Calculated properties

Y4Co4Ga (No. 12) / r²SCAN (remark: the magnetic order is undecided) / site magnetic moment (max.): 1.39 μB / magnetization: 0.22 T / absolute spin polarisation at the Fermi level: 3 % / magnetic energy difference ΔE = E_other − EFM (lowest-energy other order): 0.0 meV per magnetic atom
Y2Pt4GaAl3 (No. 115) / r²SCAN / Vzz(Y): 5.61 ×10²¹ V/m² / yttrium electric field gradient (EFG) asymmetry parameter: 0.15 / Vzz(Ga): -1.19 ×10²¹ V/m² / gallium electric field gradient (EFG) asymmetry parameter: 0.00 / magnitude of CQ(Ga): 4.93 MHz / highest NQR transition frequency for Ga: 2.47 MHz
filled beta-Mn-type Mo3Ni2N / r²SCAN / L* value: 84 / CIELAB a*: 0.00 / color parameter b*: 1 / C*: 1
Ba2Nd2Fe4O11 (Cmmm) / r2SCAN+U / electron occupation of the 5p subshell per barium atom: 5.9 / mean energy of the filled barium 5p states measured from the valence band edge: -11.30 eV / electron occupation of the 5d subshell per neodymium atom: 1.2 / mean energy of the filled neodymium 5d states measured from the valence band edge: -2.98 eV / electron occupation of the 3d subshell per iron atom: 5.7 / mean energy of the filled iron 3d states measured from the valence band edge: -5.48 eV
HfTiPd (No. 107) / r²SCAN / magnitude of CQ(Ti): 10.8 MHz / highest NQR transition frequency for Ti: 2.30 MHz / Vzz(Pd): -6.62 ×10²¹ V/m² / palladium electric field gradient (EFG) asymmetry parameter: 0.00 / magnitude of CQ(Pd): 106 MHz / highest NQR transition frequency for Pd: 31.7 MHz
Sc2Pd9Sb (P4/mmm) / r²SCAN / unscreened plasma energy of the conduction electrons: 2.84 eV / lowest of the three principal unscreened plasma energies: 2.20 eV / solar energy absorption of an opaque layer: 42 % / luminous transmittance T_lum for a 10 nm thin film: 15 % / hyperbolic bandwidth: 0.00 eV / ⟨ε2^inter⟩ (800–2500 nm): 37
Pb4CaO5 (I4/m) / PBEsol / volume: 18.0 Å3/atom
I-42d AgGaSe2(101) on F-43m AgI(110) / r2SCAN+rVV10 with HSE06 band edges / band offset VBM(film) − VBM(substrate): -0.14 eV / band offset CBM(film) − CBM(substrate): -1.02 eV
eta-Cu2In (P63/mmc), (21-30) surface, ending in CuIn over CuIn and, on the other side, ending in 2 Cu over CuIn / r²SCAN / mean E_surf: 0.85 J/m2 / average isotropic surface stress (positive = tensile): 2.1 N/m
alpha-zirconium sulfate(001) surface, outermost layer a half-occupied layer of O, subsurface O, SO2, O, Zr, S, O, 2 O, 2 O, O, S, Zr, O, SO2, O and 2 O, from the bulk band edges / r²SCAN / surface ionization energy: 8.74 eV
C8H12N2NiO4S2 (No. 4) / r2SCAN+rVV10 / elastic modulus c46: -0.4 GPa
KAgO (No. 129) / LDA / lowest optical phonon frequency at Γ (imaginary shown as negative): -124.6 cm-1